Simulation summary

compound	symmetry	functional	result
magnesium tin nitride MgSnN	C2/m, No. 12	r2SCAN+rVV10	unscreened plasma energy of free electrons 5.00 eV; least unscreened plasma energy over polarisations 1.75 eV; lowest plasmon 11.92 eV; plasmonic quality −ε1/ε2 at 633 nm 0.61; sunlight absorbed by an opaque piece 42 %
La-Ag-Zn compound La₃AgZn₈	R3m, No. 160	r²SCAN	unscreened plasma energy of free electrons 3.13 eV; least unscreened plasma energy over polarisations 2.89 eV; lowest plasmon 11.73 eV; plasmonic quality −ε1/ε2 at 633 nm 0.50; sunlight absorbed by an opaque piece 31 %; daylight through a 10 nm film 20 %
ScZrIrZn	F-43m	r²SCAN	unscreened plasma energy of free electrons 2.81 eV; lowest plasmon 14.41 eV; plasmonic quality −ε1/ε2 at 633 nm 0.11; sunlight absorbed by an opaque piece 48 %; daylight through a 10 nm film 40 %; mean interband ε2 from 800 to 2500 nm 37
Y2Pd4CuSb3	P-4m2	r²SCAN	unscreened plasma energy of free electrons 3.88 eV; least unscreened plasma energy over polarisations 3.40 eV; lowest plasmon 14.43 eV; plasmonic quality −ε1/ε2 at 633 nm 0.03; sunlight absorbed by an opaque piece 46 %; daylight through a 10 nm film 37 %
W4B3	C2/m	r²SCAN	unscreened plasma energy of free electrons 6.62 eV; least unscreened plasma energy over polarisations 6.25 eV; plasmonic quality −ε1/ε2 at 633 nm 0.56; sunlight absorbed by an opaque piece 34 %; daylight through a 10 nm film 29 %; width of hyperbolic range 0.00 eV
manganese iron silicide MnFe₃Si₈	P4/mmm, No. 123	r²SCAN	unscreened plasma energy of free electrons 2.15 eV; least unscreened plasma energy over polarisations 1.76 eV; sunlight absorbed by an opaque piece 58 %; daylight through a 10 nm film 26 %; width of hyperbolic range 0.00 eV; mean interband ε2 from 800 to 2500 nm 14
barium rhodium bismuth antimonide Ba₂Rh₄BiSb₃	P-4m2, No. 115	r²SCAN	unscreened plasma energy of free electrons 3.72 eV; least unscreened plasma energy over polarisations 1.84 eV; lowest plasmon 12.68 eV; plasmonic quality −ε1/ε2 at 633 nm 0.16; sunlight absorbed by an opaque piece 44 %; daylight through a 10 nm film 41 %
strontium calcium yttrium telluride Sr₂CaYTe₄	P2/m, No. 10	r2SCAN+rVV10	unscreened plasma energy of free electrons 2.99 eV; least unscreened plasma energy over polarisations 2.85 eV; lowest plasmon 1.26 eV; width of clear window above plasmon 1.68 eV; sunlight absorbed by an opaque piece 74 %; daylight through a 10 nm film 88 %
scandium germanide Sc₃Ge₂	P4/mbm, No. 127	r²SCAN	unscreened plasma energy of free electrons 2.97 eV; least unscreened plasma energy over polarisations 1.86 eV; lowest plasmon 15.74 eV; sunlight absorbed by an opaque piece 51 %; daylight through a 10 nm film 27 %; width of hyperbolic range 0.00 eV
Mg-Ta-Al compound Mg₂TaAl₅	I4/mmm, No. 139	r²SCAN	unscreened plasma energy of free electrons 4.74 eV; least unscreened plasma energy over polarisations 3.54 eV; lowest plasmon 15.79 eV; plasmonic quality −ε1/ε2 at 633 nm 0.07; sunlight absorbed by an opaque piece 37 %; daylight through a 10 nm film 13 %
Ni-Ir compound Ni₃Ir	Imm2, No. 44	r²SCAN	unscreened plasma energy of free electrons 4.82 eV; least unscreened plasma energy over polarisations 3.20 eV; lowest plasmon 22.08 eV; plasmonic quality −ε1/ε2 at 633 nm 0.55; sunlight absorbed by an opaque piece 28 %; daylight through a 10 nm film 14 %
Sr2CuAu4Sn3	P-4m2	r²SCAN	unscreened plasma energy of free electrons 4.55 eV; least unscreened plasma energy over polarisations 3.55 eV; lowest plasmon 11.25 eV; plasmonic quality −ε1/ε2 at 633 nm 0.12; sunlight absorbed by an opaque piece 39 %; daylight through a 10 nm film 22 %